compound, symmetry, method, result
MgHfFe4, F-43m, DFT-r2SCAN, unit cell volume 341.5 Å³; number of atoms in the cell 24
ruthenium tetraboride (RuB4), P4_2/nmc, DFT-r2SCAN, unit cell volume (10 atoms) 78.00 Å³; volume per atom 7.800 Å³